Calculated properties

[rVV10+SOC] ordered Mg0.5Zn0.5ThN2 (space group No. 25): mean atomic volume = 16.1 Å³/atom